Computed values

W6Cr7 (R-3m) / GGA-PBE / conventional cell volume (hexagonal axes, 39 atoms) 536.2 Å³ / volume per atom 13.75 Å³
Ga5AlN3As3 (P31m) / PET-OMAD-S (machine-learned potential) / conventional cell volume (12 atoms) 197.6 Å³